Simulation summary

Q: What does r²SCAN give for magnesium hexafluorosilicate (P312)?
A: The heat of formation is -3.60 eV atom⁻¹.